Calculated properties

At the r2SCAN meta-GGA level, the zirconium tantalum nitride Zr₂TaN₃ (C2/m, #12) (remark: doubtful: two programs disagree under PBEsol) shows a b-axis lattice constant of 9.574 angstrom.